compound  symmetry  system  functional  remark  result  experiment
MnNi4Zn  C2/m, No. 12  -  r2SCAN meta-GGA  -  energy above the ground-state hull 101 meV atom⁻¹; energy of cohesion 4.00 eV per atom; D(E_F) 0.71 per eV per atom; unrenormalized Sommerfeld coefficient γ_0 10.08 mJ/(mol K²); theoretical density 8.65 g/cm³  -
Mg2CoAg  P4/mmm, No. 123  -  PET-OMAD-S (machine-learned potential)  -  lowest optical phonon frequency at Γ (imaginary shown as negative) 118.2 cm⁻¹; isotropically averaged linear thermal expansion coefficient (TEC) at 300 K 19.19 10⁻⁶/K; heat-capacity-weighted average of the mode Grüneisen parameters at 300 K 1.855; heat capacity C_p at 300 K 95.04 J/(mol K); S_298.15 126.84 J/(mol K)  -
Ca2RuGa2  Immm, No. 71  -  r2SCAN meta-GGA  -  energy above the ground-state hull 45 meV atom⁻¹; energy of cohesion 3.64 eV per atom; D(E_F) 0.52 per eV per atom; unrenormalized Sommerfeld coefficient γ_0 6.15 mJ/(mol K²); theoretical density 4.84 g/cm³  -
Ta3Ru  Fm-3m, No. 225  (110) surface plane, 4.5 Å thick film  PBEsol+DMFT  -  coefficient of the T-linear term in the electronic heat capacity 8.108 mJ/(mol K²)  -
Al5P3Se3  Pmm2  -  r2SCAN meta-GGA  -  entropy of lattice vibrations at 50 K 25 J/(mol K); entropy of lattice vibrations at 100 K 81 J/(mol K); entropy of lattice vibrations at 200 K 191 J/(mol K); entropy of lattice vibrations at 298 K 278 J/(mol K); entropy of lattice vibrations at 600 K 454 J/(mol K); entropy of lattice vibrations at 1000 K 591 J/(mol K)  -
MgPtSe2  Immm, No. 71  -  r2SCAN+rVV10  -  energy above the ground-state hull 168 meV atom⁻¹; energy of cohesion 4.09 eV per atom; D(E_F) 0.06 per eV per atom; unrenormalized Sommerfeld coefficient γ_0 0.52 mJ/(mol K²); theoretical density 6.94 g/cm³; ΔE_f with SOC -0.743 eV per atom  -
FeCo6Ga5  Cmmm, No. 65  -  r2SCAN meta-GGA  -  entropy of lattice vibrations at 50 K 16 J/(mol K); entropy of lattice vibrations at 100 K 85 J/(mol K); entropy of lattice vibrations at 200 K 232 J/(mol K); entropy of lattice vibrations at 298 K 337 J/(mol K); entropy of lattice vibrations at 600 K 538 J/(mol K); entropy of lattice vibrations at 1000 K 688 J/(mol K)  -
Ti4PtGa  I422, No. 97  cell parameters taken from Zr4PtGa  PBEsol+DMFT  -  coefficient of the T-linear term in the electronic heat capacity 44.502 mJ/(mol K²)  -
Co3PdTe8  C2/m, No. 12  -  r2SCAN+rVV10  -  energy above the ground-state hull 16 meV atom⁻¹; energy of cohesion 3.50 eV per atom; D(E_F) 0.39 per eV per atom; unrenormalized Sommerfeld coefficient γ_0 11.2 mJ/(mol K²); theoretical density 7.81 g/cm³; ΔE_f with SOC -0.217 eV per atom  -
SrPdAu2  R-3m  -  r2SCAN meta-GGA  -  energy above the ground-state hull 33 meV atom⁻¹; energy of cohesion 3.82 eV per atom; D(E_F) 0.30 per eV per atom; unrenormalized Sommerfeld coefficient γ_0 2.84 mJ/(mol K²); theoretical density 11.61 g/cm³; ΔE_f with SOC -0.642 eV per atom  -
MnRuZn2  P4/mmm  -  r2SCAN meta-GGA  -  energy above the ground-state hull 0.0 meV atom⁻¹; energy of cohesion 3.29 eV per atom; D(E_F) 0.27 per eV per atom; unrenormalized Sommerfeld coefficient γ_0 2.56 mJ/(mol K²); theoretical density 8.71 g/cm³  -
BaPt2GeSb  P2_1/m, No. 11  -  r2SCAN meta-GGA  -  energy above the ground-state hull 13 meV atom⁻¹; energy of cohesion 4.83 eV per atom; D(E_F) 0.44 per eV per atom; unrenormalized Sommerfeld coefficient γ_0 5.20 mJ/(mol K²); theoretical density 10.58 g/cm³; ΔE_f with SOC -0.835 eV per atom  -
CoPd5  R32, No. 155  -3% (0001) biaxial strain  PBEsol+DMFT  -  coefficient of the T-linear term in the electronic heat capacity 82.02 mJ/(mol K²)  -
amorphous Al0.76Zr0.18Si0.06O1.62  -  -  r2SCAN+rVV10  a learned potential made the glass  phonon contribution to the entropy at 300 K 1.70 k_B per atom; ZPE 87.6 meV atom⁻¹  -
Mg3In12Sn  P4/mmm, No. 123  -  r2SCAN meta-GGA  -  energy of cohesion 2.36 eV per atom; D(E_F) 0.40 per eV per atom; unrenormalized Sommerfeld coefficient γ_0 15.0 mJ/(mol K²); theoretical density 6.54 g/cm³; ΔE_f with SOC -0.034 eV per atom  -
Mn3Co3Ga2  P-4m2, No. 115  -  r2SCAN, harmonic, at constant volume  -  C_v (r2SCAN, harmonic, T = 298 K) 182.4 J/(mol K)  -
Sr3MgSi2O8  C2/c, No. 15  -  r2SCAN meta-GGA  -  entropy of lattice vibrations at 50 K 21 J/(mol K); entropy of lattice vibrations at 100 K 77 J/(mol K); entropy of lattice vibrations at 200 K 190 J/(mol K); entropy of lattice vibrations at 298 K 283 J/(mol K); entropy of lattice vibrations at 600 K 484 J/(mol K); entropy of lattice vibrations at 1000 K 651 J/(mol K)  Sr3MgSi2O8 (P21/c): standard entropy = 75.84 cal/(mol K) (298 K)
amorphous Ge0.26Te0.74  -  -  r2SCAN+rVV10  a learned potential made the glass  phonon contribution to the entropy at 300 K 5.80 k_B per atom; ZPE 19.5 meV atom⁻¹  -
La2Pd4GaSi3  P-4m2, No. 115  -  r2SCAN meta-GGA  -  energy above the ground-state hull 9 meV atom⁻¹; energy of cohesion 5.04 eV per atom; D(E_F) 0.55 per eV per atom; unrenormalized Sommerfeld coefficient γ_0 12.9 mJ/(mol K²); theoretical density 7.64 g/cm³  -
ScPtGa4  Cmcm, No. 63  -  r2SCAN meta-GGA  -  energy above the ground-state hull 56 meV atom⁻¹; energy of cohesion 4.12 eV per atom; D(E_F) 0.26 per eV per atom; unrenormalized Sommerfeld coefficient γ_0 3.72 mJ/(mol K²); theoretical density 8.35 g/cm³; ΔE_f with SOC -0.605 eV per atom  -
Rh2CoSb  I4/mmm  -  r2SCAN meta-GGA  -  energy above the ground-state hull 37 meV atom⁻¹; energy of cohesion 4.78 eV per atom; D(E_F) 0.30 per eV per atom; unrenormalized Sommerfeld coefficient γ_0 2.80 mJ/(mol K²); theoretical density 11.02 g/cm³; ΔE_f with SOC -0.236 eV per atom  -
Np6PuO12  R-3, No. 148  -  r2SCAN meta-GGA  -  energy above the ground-state hull 8 meV atom⁻¹; energy of cohesion 6.89 eV per atom; D(E_F) 0.63 per eV per atom; unrenormalized Sommerfeld coefficient γ_0 28.3 mJ/(mol K²); theoretical density 10.6 g/cm³; ΔE_f with SOC -3.516 eV per atom  -
ScGaO2  P21/c  -  PET-MAD, harmonic, at constant volume, on a structure that the potential relaxed and DFT didn't  -  constant-volume heat capacity C_V at 298 K (MLIP, harmonic approximation) 79.2 J/(mol K)  -
TiCo2Al2  R3m, No. 160  -  PBEsol+DMFT  -  coefficient of the T-linear term in the electronic heat capacity 24.555 mJ/(mol K²)  -